Calculated properties

Bi2S2Te [Cm, No. 8] by HSE06+D3 → unit cell volume 287.9 Å³, number of formula units Z 2, volume per atom 28.79 Å³
HgTe [P42/mnm] by SevenNet-0 (machine-learned potential) → conventional cell volume (Z = 4) 312.4 Å³, volume per atom 39.05 Å³